Calculated properties

PBEsol gives YCuPb (P63/mmc, hexagonal) a unit cell volume (Z = 2) of 130.9 Å³.

r²SCAN predicts that Ga3AlAsP3 (Pmm2, orthorhombic) has a unit-cell volume of 167.3 Å³, a number of atoms in the cell of 8 and a volume per atom of 20.91 Å³.

PBE gives InGa2Al3P6 (P31m) a volume of the conventional unit cell of 261.2 Å³ and a number of atoms in the cell of 12.

LDA predicts that wurtzite GaSb has a cell volume (4 atoms) of 111.1 Å³.

r2SCAN+U predicts that Li4V5O10 (P1, triclinic) has a unit cell volume of 178.8 Å³, a number of formula units Z of 1 and a volume per atom of 9.410 Å³.

r²SCAN predicts that Au3SiBi (Pmn21) has a volume of the unit cell of 217.4 Å³, a number of atoms in the cell of 10 and a volume per atom of 21.74 Å³.

Stillinger-Weber (force field) predicts that Cd2Zn3Te5 (R3m, rhombohedral) has a unit-cell volume (hexagonal axes, 30 atoms) of 914.4 Å³.

PBEsol gives MnFeAl (P4/nmm, tetragonal) a unit cell volume (Z = 2) of 68.36 Å³.

optB86b-vdW gives Ba8CuZnGa2N8 (Pmmm, orthorhombic) a volume of the unit cell of 441.0 Å³ and a number of formula units Z of 1.

r²SCAN gives TaVGe2 (Pm, monoclinic) a volume of the conventional unit cell (Z = 19) of 1272 Å³.

PET-OMat-S (machine-learned potential) predicts that Mg2Si (Fm-3m) has a cell volume of 258.0 Å³ and a number of formula units Z of 4.

HSE12s+SOC predicts that In3AlO6 (R3, rhombohedral) has a unit cell volume (hexagonal axes) of 338.4 Å³ and a number of formula units Z of 3.

r²SCAN predicts that NiMgGe (P4/nmm) has a conventional cell volume of 93.39 Å³, a number of atoms in the cell of 6 and a volume per atom of 15.56 Å³.

r2SCAN+rVV10 predicts that Sb4SeS3Te2 (Pm) has a conventional cell volume of 280.8 Å³ and a number of formula units Z of 1.

LDA gives Pb3SnO6 (R-3) a conventional cell volume (hexagonal axes, 30 atoms) of 414.2 Å³.

SevenNet-l3i5 (machine-learned potential) predicts that Ag2O3 (Fdd2, orthorhombic) has a volume of the unit cell of 533.1 Å³ and a number of atoms in the cell of 40.

r²SCAN gives W2CoIr4Ga (P4/mmm, tetragonal) a unit cell volume of 113.9 Å³, a number of formula units Z of 1 and a volume per atom of 14.24 Å³.

optB88-vdW predicts that TiSn2SiO8 (C2/m, monoclinic) has a volume of the conventional unit cell of 264.3 Å³ and a number of formula units Z of 2.

revTPSS gives CeNi6Zn6 (Immm, orthorhombic) a unit cell volume of 337.7 Å³ and a number of atoms in the cell of 26.

SevenNet-l3i5 (machine-learned potential) gives hexagonal close-packed Ta a unit cell volume (2 atoms) of 37.75 Å³ and a volume per atom of 18.87 Å³.

MACE-MPA-0 (machine-learned potential) predicts that AuAg (P-6m2, hexagonal) has a cell volume V of 35.90 Å³, a number of formula units Z of 1 and a volume per atom of 17.95 Å³.

HSE06 gives Li4Tc2ON4 (Pmma, orthorhombic) a unit cell volume of 211.4 Å³, a number of formula units Z of 2 and a volume per atom of 9.610 Å³.

PBEsol gives BaLuAuS2Te (Cmcm, orthorhombic) a unit cell volume (Z = 4) of 637.3 Å³ and a volume per atom of 26.55 Å³.

r²SCAN predicts that La2NBi (P4/nmm, tetragonal) has a conventional cell volume (8 atoms) of 223.3 Å³.